Calculated properties

Compound & Space group & Method & Conventional cell volume [Å³] & Number of formula units Z \\
\hline
C14H4O6 & P21/c & r2SCAN+rVV10 & 477.6 & 2 \\